Calculations on Cl migration by the interstitial mechanism in Al2O3 (θ-phase, charge -1) with DFT-HSE06 (remark: this method missed its lab check) yield a migration barrier (along [0 1 0]) of 0.46 eV.